With r2SCAN+rVV10, we obtain for Br1 I1 Si1 Y2 (space group P3m1) a unit cell volume of 152.7 Å³ and a number of formula units Z of 1.

With DFT (r2SCAN), we obtain for Mg6 O8 Pb1 (space group Fm-3m) a volume of the conventional unit cell of 639.6 Å³ and a number of atoms in the cell of 60.

With DFT (r2SCAN), we obtain for Co1 H2 Th1 (space group Cmcm) a unit cell volume (16 atoms) of 205.4 Å³.

Calculations on Ir2 Rh1 Sn4 (space group C2/m) with DFT (r2SCAN) yield a conventional cell volume (Z = 2) of 296.8 Å³.

Calculations on Ag2 Ba2 S1 Se4 Sn1 (space group Cm) with PET-OMAD-S (machine-learned potential) yield a unit cell volume of 510.1 Å³ and a number of formula units Z of 2.

With DFT (r2SCAN), we obtain for La4Ni3FeO12 (space group P-1) a unit cell volume of 229.0 Å³, a number of formula units Z of 1 and a volume per atom of 11.45 Å³.

Calculations on L21 Ru2HfSn with vdW-DF-cx yield a volume of the unit cell (16 atoms) of 259.2 Å³ and a volume per atom of 16.20 Å³.

With PET-OMat-S (machine-learned potential), we obtain for C3 Cs1 Mn1 N3 (space group Fm-3m) a conventional cell volume (64 atoms) of 1029 Å³.